First-principles data

* Sr2ScPd4Ge3 [P-4m2]: r2SCAN energy above hull 55 meV/atom, cohesive energy 4.35 eV/atom, states at Fermi level 0.44 per eV per atom, unenhanced Sommerfeld coefficient 10.4 mJ/(mol K²), density 7.07 g/cm³
* hexagonal NiHf₅Sb₃ [P6₃/mcm]: r2SCAN energy above hull 11 meV/atom, cohesive energy 5.48 eV/atom, states at Fermi level 0.60 per eV per atom, unenhanced Sommerfeld coefficient 12.69 mJ/(mol K²), density 12.17 g/cm³, formation energy with spin-orbit coupling -0.583 eV/atom
* tetragonal Au₃CoTi₈ [P4/mmm]: r2SCAN energy above hull 62 meV/atom, cohesive energy 4.72 eV/atom, states at Fermi level 0.47 per eV per atom, unenhanced Sommerfeld coefficient 13.2 mJ/(mol K²), density 8.75 g/cm³, formation energy with spin-orbit coupling -0.361 eV/atom
* monoclinic Ga₃Sc₅ [C2/m]: r2SCAN energy above hull 9 meV/atom, cohesive energy 4.18 eV/atom, states at Fermi level 0.80 per eV per atom, unenhanced Sommerfeld coefficient 15.04 mJ/(mol K²), density 4.31 g/cm³
* orthorhombic Ga₃PdHf₄ [Pmm2]: r2SCAN energy above hull 52 meV/atom, cohesive energy 5.33 eV/atom, states at Fermi level 0.58 per eV per atom, unenhanced Sommerfeld coefficient 10.96 mJ/(mol K²), density 11.48 g/cm³, formation energy with spin-orbit coupling -0.573 eV/atom
* orthorhombic Ir₃MnV₂ [Cmmm]: r2SCAN energy above hull 11 meV/atom, cohesive energy 6.21 eV/atom, states at Fermi level 0.58 per eV per atom, unenhanced Sommerfeld coefficient 8.28 mJ/(mol K²), density 14.81 g/cm³, formation energy with spin-orbit coupling -0.548 eV/atom
* Mg2Pd4In3 [P-3m1]: r2SCAN energy above hull 64 meV/atom, cohesive energy 3.59 eV/atom, states at Fermi level 0.33 per eV per atom, unenhanced Sommerfeld coefficient 7.11 mJ/(mol K²), density 8.66 g/cm³
* tetragonal YLaSe₂ [P4/mmm]: r2SCAN+rVV10 energy above hull 50 meV/atom, cohesive energy 5.61 eV/atom, states at Fermi level 0.58 per eV per atom, unenhanced Sommerfeld coefficient 5.44 mJ/(mol K²), density 6.16 g/cm³
* tetragonal GaTa₄Si [I422]: r2SCAN energy above hull 25 meV/atom, cohesive energy 7.01 eV/atom, states at Fermi level 0.48 per eV per atom, unenhanced Sommerfeld coefficient 6.72 mJ/(mol K²), density 13.88 g/cm³, formation energy with spin-orbit coupling -0.468 eV/atom
* orthorhombic RhNi₂W [Pmmn]: r2SCAN energy above hull 41 meV/atom, cohesive energy 5.79 eV/atom, states at Fermi level 0.90 per eV per atom, unenhanced Sommerfeld coefficient 8.48 mJ/(mol K²), density 13.45 g/cm³, formation energy with spin-orbit coupling -0.103 eV/atom
* YMnAl2 [Cmcm]: r2SCAN energy above hull 49 meV/atom, cohesive energy 4.04 eV/atom, states at Fermi level 0.52 per eV per atom, unenhanced Sommerfeld coefficient 4.84 mJ/(mol K²), density 4.24 g/cm³
* tetragonal Rh₅Zr₄Ca [P4/mmm]: r2SCAN energy above hull 29 meV/atom, cohesive energy 5.99 eV/atom, states at Fermi level 0.66 per eV per atom, unenhanced Sommerfeld coefficient 15.6 mJ/(mol K²), density 8.31 g/cm³
* TlV2Cl6 [C2/m]: r2SCAN+U+rVV10 energy above hull 28 meV/atom, states at Fermi level 0.37 per eV per atom, unenhanced Sommerfeld coefficient 7.83 mJ/(mol K²), density 3.60 g/cm³, formation energy with spin-orbit coupling -1.435 eV/atom
* monoclinic CuPtPd₄ [P2/m]: r2SCAN energy above hull 13 meV/atom, cohesive energy 4.38 eV/atom, states at Fermi level 1.19 per eV per atom, unenhanced Sommerfeld coefficient 16.86 mJ/(mol K²), density 13.07 g/cm³, formation energy with spin-orbit coupling -0.055 eV/atom
* rhombohedral Ni₃Cu₃Se₈ [R3̄m]: r2SCAN energy above hull 26 meV/atom, cohesive energy 3.55 eV/atom, states at Fermi level 0.55 per eV per atom, unenhanced Sommerfeld coefficient 18.2 mJ/(mol K²), density 6.41 g/cm³
* tetragonal Mn₆GeSi [P4/mmm]: r2SCAN energy above hull 37 meV/atom, cohesive energy 3.67 eV/atom, states at Fermi level 0.49 per eV per atom, unenhanced Sommerfeld coefficient 9.20 mJ/(mol K²), density 6.74 g/cm³
* monoclinic Pd₃YGe₂ [C2/m]: r2SCAN energy above hull 0.0 meV/atom, cohesive energy 4.84 eV/atom, states at Fermi level 0.45 per eV per atom, unenhanced Sommerfeld coefficient 6.42 mJ/(mol K²), density 8.74 g/cm³
* orthorhombic Sn₂Ga₂La₃ [Immm]: r2SCAN energy above hull 25 meV/atom, cohesive energy 4.28 eV/atom, states at Fermi level 0.48 per eV per atom, unenhanced Sommerfeld coefficient 7.91 mJ/(mol K²), density 6.57 g/cm³, formation energy with spin-orbit coupling -0.855 eV/atom
* orthorhombic NiFeLa₂Si₄ [Amm2]: r2SCAN energy above hull 38 meV/atom, cohesive energy 5.17 eV/atom, states at Fermi level 0.54 per eV per atom, unenhanced Sommerfeld coefficient 10.24 mJ/(mol K²), density 5.72 g/cm³
* Fr2Cu2VTe4 [C222]: r2SCAN+rVV10 energy above hull 0.0 meV/atom, states at Fermi level 0.27 per eV per atom, unenhanced Sommerfeld coefficient 5.76 mJ/(mol K²), density 6.43 g/cm³, formation energy with spin-orbit coupling -0.658 eV/atom
* tetragonal Pt₄IrV₅ [P4/mmm]: r2SCAN energy above hull 41 meV/atom, cohesive energy 5.94 eV/atom, states at Fermi level 0.64 per eV per atom, unenhanced Sommerfeld coefficient 15.0 mJ/(mol K²), density 14.45 g/cm³, formation energy with spin-orbit coupling -0.620 eV/atom
* hexagonal Y₅Sb₃S [P6₃/mcm]: r2SCAN+rVV10 energy above hull 0.0 meV/atom, cohesive energy 5.18 eV/atom, states at Fermi level 0.56 per eV per atom, unenhanced Sommerfeld coefficient 11.79 mJ/(mol K²), density 6.18 g/cm³, formation energy with spin-orbit coupling -1.490 eV/atom
* monoclinic SnY₆Te₃S₂ [C2/m]: r2SCAN+rVV10 energy above hull 47 meV/atom, cohesive energy 5.31 eV/atom, states at Fermi level 0.42 per eV per atom, unenhanced Sommerfeld coefficient 11.9 mJ/(mol K²), density 5.76 g/cm³, formation energy with spin-orbit coupling -1.708 eV/atom
* orthorhombic AlZnTi₃ [Cmcm]: r2SCAN energy above hull 23 meV/atom, cohesive energy 4.11 eV/atom, states at Fermi level 0.46 per eV per atom, unenhanced Sommerfeld coefficient 5.45 mJ/(mol K²), density 4.86 g/cm³
* tetragonal AgPdY [I4mm]: r2SCAN energy above hull 56 meV/atom, cohesive energy 4.28 eV/atom, states at Fermi level 0.51 per eV per atom, unenhanced Sommerfeld coefficient 3.63 mJ/(mol K²), density 8.33 g/cm³
* Sc5Bi3S [P63/mcm]: r2SCAN energy above hull 18 meV/atom, cohesive energy 4.38 eV/atom, states at Fermi level 0.67 per eV per atom, unenhanced Sommerfeld coefficient 14.22 mJ/(mol K²), density 7.24 g/cm³, formation energy with spin-orbit coupling -1.023 eV/atom
* orthorhombic Al₅ZnY₆ [Cmmm]: r2SCAN energy above hull 23 meV/atom, cohesive energy 4.12 eV/atom, states at Fermi level 0.35 per eV per atom, unenhanced Sommerfeld coefficient 10.0 mJ/(mol K²), density 4.36 g/cm³
* monoclinic AlNi₂Mg₂ [C2/c]: r2SCAN energy above hull 94 meV/atom, cohesive energy 3.53 eV/atom, states at Fermi level 0.33 per eV per atom, unenhanced Sommerfeld coefficient 3.95 mJ/(mol K²), density 4.22 g/cm³
* tetragonal Au₃Pd₄Zr [I4/mmm]: r2SCAN energy above hull 18 meV/atom, cohesive energy 4.51 eV/atom, states at Fermi level 0.47 per eV per atom, unenhanced Sommerfeld coefficient 8.80 mJ/(mol K²), density 13.94 g/cm³, formation energy with spin-orbit coupling -0.471 eV/atom
* monoclinic Zr₃La₂Si₄ [P2₁/c]: r2SCAN energy above hull 21 meV/atom, cohesive energy 5.70 eV/atom, states at Fermi level 0.67 per eV per atom, unenhanced Sommerfeld coefficient 14.31 mJ/(mol K²), density 5.63 g/cm³
* Sr2Ag2BiSb [P-6m2]: r2SCAN+rVV10 energy above hull 4 meV/atom, cohesive energy 3.38 eV/atom, states at Fermi level 0.006 per eV per atom, unenhanced Sommerfeld coefficient 0.084 mJ/(mol K²), density 6.94 g/cm³, formation energy with spin-orbit coupling -0.777 eV/atom
* La6YMg [P4/mmm]: r2SCAN energy above hull 26 meV/atom, cohesive energy 3.69 eV/atom, states at Fermi level 1.10 per eV per atom, unenhanced Sommerfeld coefficient 20.80 mJ/(mol K²), density 5.46 g/cm³